Calculated properties

ordered Ba0.5Sr0.5Hf0.25Zr0.75O3 (Pc) by r2SCAN meta-GGA => cell volume (40 atoms) 573.6 Å³